Calculated properties

CdCoF4 in Cmmm by PBEsol+U → volume of the unit cell 160.1 Å³, number of atoms in the cell 12
Al₂CuNi₅ in I4/mmm by GGA-PBEsol → volume of the unit cell 176.2 Å³, number of formula units Z 2
CdPbSn₂Te₄ in C2/m by GGA-PBEsol → volume of the unit cell (Z = 2) 489.6 Å³
MgPbZn2Se2S2 in Cm by GGA-PBEsol → volume of the unit cell (16 atoms) 361.8 Å³